DFT results

At the r2SCAN+rVV10 level, HgSn3SbP (P21/m, #11) shows a ΔHf of 0.06 eV/atom.

According to r2SCAN, La2NiPd (P21/m) has a B0 of 65 GPa.

According to SOGGA, VPt3 (Pmmn, #59) has an electronic DOS in a window of about ±0.2 eV centered on the Fermi energy of 0.879 states/eV per atom.

At the rMS-RPBEl level, Ca2MnO3 (Immm, #71) shows an electronic DOS in a window of about ±0.2 eV centered on the Fermi energy of 0.164 states/eV per atom, a spin polarization around the Fermi energy of -9.50 % and a largest single-site spin moment (m_max) of 3.083 Bohr magnetons.

At the r2SCAN+rVV10 level, Rb2Pb2BiSb (P3m1) shows a volume of 40.6 Å3/atom.

At the the study of a defect (r2SCAN+rVV10, along one configuration coordinate) level, a Ge_S center in HgCd2S3 (Cc, #9) shows a HR factor of the defect of 64.6.

According to Boltzmann equation in r2SCAN, Na2TiF6 (disodium hexafluorotitanate) (P321, #150) has a mean relative phonon linewidth at 300 K (BTE, r2SCAN) of 8.06 %.

At the r2SCAN+rVV10 level, Ba3Sn2S7 (P21/c, #14) shows a vib. free energy (50 K) of 30 meV/atom, a vib. free energy (100 K) of 25 meV/atom, a vib. free energy (200 K) of 2 meV/atom, a vib. free energy (298 K) of -31 meV/atom, a vib. free energy (600 K) of -175 meV/atom and a vib. free energy (1000 K) of -426 meV/atom.

According to HISS, the (11-20) surface of La2FePdO6 (R-3) (11.3 Å film) (remark: not the ground state; doubtful) has a calculated bandgap energy of 0.63 eV.

At the r2SCAN level, AlGe (Cm) shows a real part of the dielectric function at 633 nm of 11 and an absorptive part ε2 of the complex permittivity for 633 nm light of 11.

According to r2SCAN, CoPtZnAl (F-43m, #216) has an imaginary part of the interband dielectric function at 0.5 eV of 40, an imaginary part of the interband dielectric function at 0.75 eV of 42, an imaginary part of the interband dielectric function at 1 eV of 37, an imaginary part of the interband dielectric function at 1.25 eV of 28, an imaginary part of the interband dielectric function at 1.5 eV of 27 and an imaginary part of the interband dielectric function at 2 eV of 25.

At the r2SCAN+rVV10 shifted to the HSE06 gap level, C20H24CuN2O4 (P-1, #2) shows a long-wavelength refractive index of 1.73, a high-frequency dielectric constant of 2.99, an index of refraction at 589 nm of 1.76, an optical birefringence (λ → ∞) of 0.308, a 589 nm birefringence of 0.342 and an Abbe value of 30.